Simulation summary

According to r2SCAN, La3Pd5Si [Imma] has a magnetic moment of 0.00 μB per formula unit.
At the PBE level, VHfSe₄ [P2/m] shows a magnetic moment of 1.16 μB per formula unit.
According to r2SCAN, InNb₂C MAX phase has a magnetic moment of 0.00 μB per formula unit.
At the PBEsol level, VMnCuF₆ [P4₂nm] (remark: another spin order may be lower) shows a magnetic moment of 7.00 μB per formula unit.
At the r2SCAN+rVV10 level, Na₃VO₂(HIO₆)·5H₂O [P-1] shows a magnetic moment of 0.00 μB per formula unit.
At the r2SCAN level, Al₂RhRu [Fm-3m] shows a magnetic moment of 0.00 μB per formula unit.
According to r2SCAN, Ca₂ReO₈As [I-4] has a magnetic moment of 0.00 μB per formula unit.
At the r2SCAN+rVV10 level, NaCN₂H [Pbcm] shows a magnetic moment of 0.00 μB per formula unit.
At the r2SCAN level, Nb₆O [Pmma] shows a magnetic moment of 0.00 μB per formula unit.
At the r2SCAN+rVV10 level, Ac₃Li₂NaP₄ [R-3m] shows a magnetic moment of 0.00 μB per formula unit.
At the HSE06 level, TlFe₂Se₂ [I4/mmm] shows a magnetic moment of 6.89 μB per formula unit.
According to r2SCAN, PdLi₁₅Te₈ [P4₂/mcm] has a magnetic moment of 0.00 μB per formula unit.
According to r2SCAN, La28Pd11Ga [Cm] (remark: the magnetic order is undecided) has a magnetic moment of 0.20 μB per formula unit.
At the r2SCAN+U level, VCu₂Ra₂F₁₂ [P-1] shows a magnetic moment of 0.00 μB per formula unit.
At the r2SCAN level, PtMnO₃ [R-3] shows a magnetic moment of 0.00 μB per formula unit.
According to LAK, Ni₉Pt₂Fe [Cmmm] (remark: another spin order may be lower) has a magnetic moment of 11.36 μB per formula unit.
According to BEEF-vdW, NiCo [P-6m2] has a magnetic moment of 2.27 μB per formula unit.
According to r2SCAN+U, 4H-MnSrO₃ has a magnetic moment of 0.00 μB per formula unit.
At the r2SCAN+D3(BJ) level, Al₂V [I4/mmm] (remark: not the ground state) shows a magnetic moment of 0.97 μB per formula unit.
At the r2SCAN+U level, NbCoF₆ [Cmmm] (remark: the magnetic order is undecided) shows a magnetic moment of 3.00 μB per formula unit.
According to LDA (VWN), NiPtK₄ [R-3m] has a magnetic moment of 0.08 μB per formula unit.
According to r2SCAN, La12Ga5Al [Immm] has a magnetic moment of 1.32 μB per formula unit.
According to r2SCAN, V₂Fe₃O₈ [C2/m] has a magnetic moment of 12.00 μB per formula unit.
According to HSE06, CdCu₂GeTe₃S [Cm] has a magnetic moment of 0.00 μB per formula unit.